DFT results

Within rVV10, 2H-SnS2 (P-3m1, no. 164) is found to have a unit cell volume (Z = 1) of 70.62 Å³.
Within PBE0, Ba3Tb2P4S16 (Pbcn, no. 60) is found to have a unit cell volume (Z = 4) of 2559 Å³ and a volume per atom of 25.59 Å³.